{"compound": "sodium iridium palladium boride (Na3Ir4Pd2B6)", "space_group": "C222", "method": "DFT-r2SCAN", "magnetic moment per formula unit [μB]": 0.00}
{"compound": "cesium neodymium niobium oxide (CsNdNb2O7)", "space_group": "Pmc21", "method": "HSEsol", "remark": "4f moments left out", "magnetic moment per formula unit [μB]": 0.00}